DFT results

Within r2SCAN meta-GGA, KBa2PuO6 (P21/c) is found to have a volume of the unit cell of 353.4 Å³ and a number of atoms in the cell of 20. Within PET-OMat-S (machine-learned potential), LuYRu2Si2 (P4mm) is found to have a volume of the unit cell of 113.8 Å³ and a number of atoms in the cell of 6. Within GGA-PBEsol, GePt3Si2Ti3 (Imm2) is found to have a cell volume V of 302.7 Å³ and a number of atoms in the cell of 18. Within GGA-PBE, Pa2Zn (I4/mcm) is found to have a cell volume V of 273.0 Å³ and a number of atoms in the cell of 12. FeNi (P-6m2) was studied in PET-OMat-S (machine-learned potential), where its cell volume V equals 22.43 Å³ and its number of atoms in the cell equals 2. Within vdW-DF3-opt1, As3GeHf2 (P-4m2) is found to have a unit-cell volume (Z = 1) of 110.4 Å³. Within GGA-PBEsol, Co6GaSi4Zn (P6/mmm) is found to have a unit-cell volume (Z = 1) of 150.9 Å³. Sr2Pd6P3 (P-62m) was studied in r2SCAN meta-GGA, where its cell volume (11 atoms) equals 199.8 Å³. GeO8Si3 (P2/m) was studied in rigid-ion Morse (force field), where its volume of the conventional unit cell equals 103.3 Å³ and its number of formula units Z equals 1. Within r2SCAN+rVV10, Cu4GdIn (F-43m) is found to have a volume of the unit cell of 368.6 Å³ and a number of atoms in the cell of 24. Within r2SCAN+U, LiMnO4V (P4_122) is found to have a volume of the conventional unit cell (Z = 4) of 294.0 Å³. Within r2SCAN+D3(BJ)+SOC, CFI3 (Pnma) is found to have a unit-cell volume (Z = 4) of 642.9 Å³. cubic perovskite potassium calcium fluoride was studied in r2SCAN meta-GGA, where its cell volume V (5 atoms) equals 86.15 Å³ and its volume per atom equals 17.23 Å³. Within r2SCAN meta-GGA, Cl6GeNa2Sn (R3) is found to have a unit cell volume (hexagonal axes) of 907.0 Å³ and a number of formula units Z of 3. potassium lanthanum fluoride (KLaF4) (R-3m) was studied in vdW-DF3-opt2, where its unit cell volume (hexagonal axes) equals 318.6 Å³ and its number of atoms in the cell equals 18. Within LAK, tetragonal zirconium dihydride is found to have a cell volume V of 56.74 Å³, a number of atoms in the cell of 6 and a volume per atom of 9.457 Å³. AuGeSc (P6_3mc) was studied in r2SCAN meta-GGA, where its conventional cell volume (6 atoms) equals 111.8 Å³. BaSn6 (Cmcm) was studied in HSEsol, where its cell volume equals 920.2 Å³ and its number of formula units Z equals 4. HgN2V12Zn3 (I4mm) was studied in r2SCAN meta-GGA, where its unit cell volume equals 457.3 Å³, its number of atoms in the cell equals 36 and its volume per atom equals 12.70 Å³. Within r2SCAN meta-GGA, Ag2HIO (Pnma) is found to have a cell volume V of 425.2 Å³ and a number of formula units Z of 4. BiIrZr (F-43m) was studied in r2SCAN+rVV10, where its unit cell volume equals 264.8 Å³ and its number of formula units Z equals 4. Within GGA-PBEsol, iron diantimonide (FeSb2) (Pnnm) is found to have a volume of the unit cell (6 atoms) of 115.8 Å³. K5Mo2S10Sc3 (C2/m) was studied in r2SCAN meta-GGA, where its unit cell volume (40 atoms) equals 892.4 Å³. MgPb4Se2Te3 (I4mm) was studied in r2SCAN+rVV10, where its conventional cell volume (20 atoms) equals 613.8 Å³. NdFeO3 (Pnma) was studied in optB86b-vdW, where its unit cell volume equals 237.0 Å³ and its number of formula units Z equals 4. Within HSEsol, half-Heusler NiSbTi is found to have a unit-cell volume of 201.4 Å³ and a number of formula units Z of 4. F3Zn (Pm-3m) was studied in r2SCAN meta-GGA, where its conventional cell volume (Z = 1) equals 54.68 Å³ and its volume per atom equals 13.67 Å³. Within r2SCAN+rVV10, Cu4NiP2 (Cmcm) is found to have a unit cell volume of 354.2 Å³ and a number of formula units Z of 4. InN6ScY4 (Cm) was studied in PET-OMAD-S+D3(BJ) (machine-learned potential), where its cell volume V equals 316.7 Å³ and its number of atoms in the cell equals 24. Within r2SCAN meta-GGA, Ca3Sn2O7 (Cmc21) is found to have a unit cell volume (48 atoms) of 625.4 Å³ and a volume per atom of 13.03 Å³. HgPbTe3Zn (Imm2) was studied in PET-OMat-S (machine-learned potential), where its volume of the conventional unit cell (Z = 2) equals 453.8 Å³ and its volume per atom equals 37.81 Å³. Within r2SCAN+rVV10, B2 cobalt monosilicide is found to have a conventional cell volume of 20.97 Å³ and a number of formula units Z of 1.